DFT results

| crystal | space group | method | volume [Å³ per atom] |
|---|---|---|---|
| Zr6RuTeSe | P-6 | HSE | 20.5 |
| BeWO4 | I-4, no. 82 | r2SCAN+rVV10 | 17.9 |